First-principles data

PrY3In4(AsO4)8 in #121 was studied in B3LYP (remark: 4f moments left out), where its total spin moment equals 0.00 μB per formula unit. Within DFT (r2SCAN), Nd2MoO6 in #15 (remark: 4f moments left out) is found to have a total magnetic moment of 0.00 μB per formula unit. B-Gd2O3 was studied in hybrid DFT (HSE06), where its net moment per formula unit equals 0.00 μB. Ti4Ta2O13 in #46 was studied in r2SCANh, where its magnetic moment per formula unit equals 0.00 μB. ScGa3N4 in #186 was studied in hybrid DFT (HSE06), where its total spin moment equals 0.00 μB per formula unit. Within r2SCAN+U, ZnFeSiO4 in #63 is found to have a net moment m per formula unit of 0.00 μB. Sr3WO6 in #14 was studied in DFT (r2SCAN), where its net moment m per formula unit equals 0.00 μB. Ca3MgCdSb2Te2 in #160 was studied in r2SCAN+rVV10, where its magnetic moment equals 0.00 μB per formula unit. Within DFT (r2SCAN), RbTlAl2O4 in #61 is found to have a net moment of 0.00 μB/formula unit. BaMg2 in P63/mmc was studied in r2SCANh, where its net magnetic moment equals 0.00 μB per formula unit. ZrOSe in R-3m was studied in r2SCAN+rVV10, where its net magnetic moment equals 0.00 μB/formula unit. Within DFT (r2SCAN), K2TaNbN4 in #82 is found to have a magnetic moment of 0.00 μB per formula unit. Within rev-vdW-DF2, Bi4SnTe7 in #164 is found to have a magnetic moment of 0.00 μB per formula unit. Within DFT (r2SCAN), Li4Ba4TiB30 in #83 is found to have a net magnetic moment of 0.00 μB/formula unit. SrLa2Te4 in #122 was studied in DFT (r2SCAN), where its net moment equals 0.00 μB/formula unit. Within rev-vdW-DF2, RuOCl2 in #71 is found to have a net magnetic moment of 0.00 μB/formula unit. Ti3O3N in #221 was studied in r2SCAN+rVV10, where its total magnetic moment per formula unit equals 0.00 μB. Within rSCAN, Mo3VS4Se4 in #156 (remark: another spin order may be lower) is found to have a magnetic moment per formula unit of 0.93 μB. Within r2SCAN+U+rVV10, MoF4 in #176 is found to have a total magnetic moment per formula unit of 0.00 μB. Within DFT (r2SCAN), MAX-phase Ti2GaN is found to have a total spin moment of 0.00 μB per formula unit. Within hybrid DFT (HSE06), Gd7AlTaV7O32 in #42 (remark: the magnetic order is undecided) is found to have a net magnetic moment of 7.00 μB per formula unit. CaMg4ZnN4 in #162 was studied in DFT (r2SCAN), where its net moment equals 0.00 μB/formula unit. Within PBEsol+SOC, Lu2CoNi3 in R-3m (remark: another spin order may be lower) is found to have a magnetic moment of 0.74 μB per formula unit. LaU2Sb3S3 in #129 was studied in DFT (r2SCAN), where its magnetic moment equals 5.71 μB/formula unit.